Computed values

compound & symmetry & system & functional & result \\
\hline
La1 Ni2 Sc1 Sn2 & #164 & - & DFT (PBEsol) & lowest zone-center optical phonon frequency (negative if imaginary) 91.48 1/cm \\
Al1 Na1 Se2 & #5 & under uniaxial strain of +1.2% in the [010] direction & r2SCAN meta-GGA & lowest zone-center optical phonon frequency (negative if imaginary) 50.64 1/cm; ε∞ (isotropic average) 2.816; n_avg (long-wavelength limit, mean over directions) 1.678 \\